BaIn$_6$Bi$_4$ [#187]
functional: r2SCAN+rVV10
electrons per atom (filled shells, Ba 5p): 6.0
band centre from the Fermi level (filled shells, Ba 5p): -14.43 eV
electrons per atom (filled shells, In 5s): 1.5
band centre from the Fermi level (filled shells, In 5s): -4.51 eV
electrons per atom (filled shells, In 5p): 1.6
electrons per atom (filled shells, Bi 6s): 1.7

TaN(10$\bar{1}$0) [P$\bar{6}$2m] on top of TeO$_2$(110)
functional: r2SCAN+rVV10
shortest distance across: 1.89 Å
interface dipole: 0.720 eV

C$_{12}$H$_{24}$CuN$_{10}$O$_8$ [#2]
functional: r2SCAN+rVV10
electron mass (along b): 14 m_e

Sr2AuF6 [Cmce], at 300 K
functional: DFT-r2SCAN
median free path (heat carriers): 36 nm
median speed (heat carriers): 2.1 km/s
median lifetime (heat carriers): 17 ps

Ti$_2$Nb$_2$CN$_3$(110) slab [#123], 6.5 Å film
functional: DFT-r2SCAN
mean distance to the nearest neighbour: 2.091 Å
distance between the film's outermost nuclei: 4.576 Å
shortest distance between two atoms: 1.982 Å

Ta3NiB3 [Cmcm]
functional: DFT-r2SCAN
states at the Fermi level: 0.47 per eV per atom

SrCaCr$_2$O$_8$ [#119]
functional: DFT-r2SCAN
remark: signs depend on the cell's orientation
ions' part of the Pockels coefficient (r13): 0.82 pm/V
ions' part of the Pockels coefficient (r51): 0.62 pm/V

CoNiZn2 [P4/mmm]
functional: DFT-r2SCAN
electrons per atom (filled shells, Co 3d): 8.0
band centre from the Fermi level (filled shells, Co 3d): -1.83 eV
electrons per atom (filled shells, Ni 3d): 9.1
band centre from the Fermi level (filled shells, Ni 3d): -1.61 eV
electrons per atom (filled shells, Zn 3d): 10
band centre from the Fermi level (filled shells, Zn 3d): -7.24 eV

CeRh6Ge4 [P-6m2]
functional: DFT-r2SCAN
remark: metallic, and in good metals electrons carry most of the heat
bulk over shear modulus: 2.32
longitudinal sound speed: 5.42 km/s
transverse sound speed: 2.83 km/s
mean sound speed: 3.17 km/s
Debye temperature: 378 K
minimum lattice thermal conductivity: 0.99 W/(m K)

CaCoRuSi$_2$ [#119]
functional: DFT-r2SCAN
plasma frequency: 3.86 eV
rms Fermi velocity: 4.04 ×10⁵ m/s
resistivity times mean free path: 14.0 ×10⁻¹⁶ Ω m²
lowest plasma frequency: 3.57 eV
highest plasma frequency: 4.37 eV
resistivity times mean free path along best axis: 11.0 ×10⁻¹⁶ Ω m²

MgPbSe$_2$(11$\bar{2}$0) slab [#160], 8.0 Å film
functional: DFT-r2SCAN
surface energy: 0.33 J/m2

Ti$_2$MnPt [#123]
functional: DFT-r2SCAN
states at Fermi level with spin-orbit coupling: 0.88 per eV per atom
cohesive energy with spin-orbit coupling: 4.98 eV/atom

Ca4Sc2O5 [P-3m1]
functional: DFT-r2SCAN
calculated band gap: 0.00 eV

Cr1 F6 Ti1 [#139]
functional: r2SCAN+U
nearest neighbours (Ti–F): 1.85 Å
nearest neighbours (Cr–F): 1.99 Å

LaScPt2Al [I-4m2]
functional: DFT-r2SCAN
wavelength (dip in reflectance): 440 nm
reflectance (dip in reflectance): 33 %

OsBr$_4$ [#61]
functional: DFT-HSE06
calculated least direct gap: 0.97 eV

Mn$_3$CrSe$_6$ [#146]
functional: DFT-r2SCAN
bulk modulus: 73 GPa

Ba6MgZn5 [Cmmm]
functional: DFT-r2SCAN
colour CIELAB (L*): 81
colour CIELAB (a*): -7
colour CIELAB (b*): -3
colour CIELAB (C*): 7

CdAs$_2$(100) contacted by TiIr$_3$(111)
functional: r2SCAN+rVV10 with HSE06 band edges
remark: this method failed a lab check: a barrier's change between two metals on one substrate
electron barrier: 0.0442 eV
hole barrier: 0.865 eV

Mg$_2$O(CN$_2$) [#12]
functional: r2SCAN+rVV10
density: 2.86 g/cm³
energy above competing phases: 30 meV/atom
cohesive energy: 5.47 eV/atom

Zr$_2$NiSi [#11]
functional: DFT-r2SCAN
electron phonon coupling lambda: 0.53
three lowest branches share of lambda: 24 %
superconducting temperature: 1.9 K
superconducting temperature anisotropic: 1.8 K
superconducting temperature by McMillan's formula: 2.1 K
superconducting temperature by Allen and Dynes formula: 2.1 K

VCoSb [F-43m], (100) surface
functional: DFT-r2SCAN
work function: 3.97 eV

costibite CoSbS [#31]
functional: HSE06 + SOC
undoped carriers of each sign (300 K): 2.4e+14 per cm³
undoped carriers of each sign (600 K): 2.4e+17 per cm³
undoped carriers of each sign (900 K): 3.6e+18 per cm³

L12 TiCo$_3$ [#221]
functional: r2SCAN+rVV10
remark: doubtful
density of states within about 0.2 eV of the Fermi level: 0.834 states/eV per atom
mean Fermi velocity: 2.805 10⁵ m/s
spin polarisation near the Fermi level: -92.25 %
largest spin moment on one atom: 1.269 μB

ZrOF$_2$ [#52]
functional: DFT-r2SCAN
hole mass (along b): 0.81 m_e

NiPdCu$_6$ [#123]
functional: DFT-r2SCAN
absorption of a small sphere in water (400 to 700 nm): 20 μm²/μm³
absorption of a small sphere in water (700 to 1350 nm): 4.4 μm²/μm³

C$_{12}$H$_{30}$N$_8$O$_6$Pt [#2]
functional: r2SCAN+rVV10
cohesive energy with spin-orbit coupling: 4.32 eV/atom

C$_5$H$_4$Br$_2$OS$_2$ [#15], at 1 GPa
functional: vdW-DF-cx
hole mass (harmonic mean over directions): 0.978 m_e

BaCaMnS3 [Cmcm]
functional: r2SCAN+rVV10
calculated least direct gap: 1.86 eV

Hf$_2$Pd$_9$Pt [#123]
functional: DFT-r2SCAN
wavelength (dip in reflectance): 720 nm
reflectance (dip in reflectance): 50 %

NaCa$_2$SbO [#123]
functional: DFT-r2SCAN
volume: 21.2 Å³/atom

P-3m1 MgAl2C2(10-11) on Ibam Ba2ZnAs2(010)
functional: r2SCAN+rVV10 with HSE06 band edges
valence offset (film less substrate): -0.03 eV
conduction offset (film less substrate): 1.38 eV